Computed values

1. W₃Sn [Pm3̄n]: r2SCAN+SOC near-Fermi-level density of states (DOS, window half-width ≈ 0.2 eV) 0.496 states/eV per atom
2. V₃Se₂Te₄ [P3m1]: PBEsol+SOC near-Fermi-level density of states (DOS, window half-width ≈ 0.2 eV) 0.576 states/eV per atom, maximum local spin moment 0.922 μ_B, magnitude of the largest atomic orbital magnetic moment 0.016 μ_B
3. RePtS₂Se₂ [Pm]: r2SCAN+D3(BJ) near-Fermi-level density of states (DOS, window half-width ≈ 0.2 eV) 0.528 states/eV per atom
4. LaNiCuSi [P6₃mc]: PBEsol near-Fermi-level density of states (DOS, window half-width ≈ 0.2 eV) 0.655 states/eV per atom, Voigt–Reuss–Hill shear modulus 37.27 GPa, E_VRH 99.78 GPa, elastic stiffness constant C11 193.8 GPa, elastic stiffness constant C12 84.54 GPa, elastic stiffness constant C13 63.63 GPa
5. Cu₂In [Fd3̄m]: r2SCAN+SOC near-Fermi-level density of states (DOS, window half-width ≈ 0.2 eV) 0.225 states/eV per atom
6. AuNi₂Sn₂ [Pmma]: TM near-Fermi-level density of states (DOS, window half-width ≈ 0.2 eV) 0.434 states/eV per atom
7. Ag8Ge [I4/mmm]: r2SCAN (remark: doubtful) near-Fermi-level density of states (DOS, window half-width ≈ 0.2 eV) 0.241 states/eV per atom
8. ScMo₂Al₄ [I4/mmm]: WC near-Fermi-level density of states (DOS, window half-width ≈ 0.2 eV) 0.505 states/eV per atom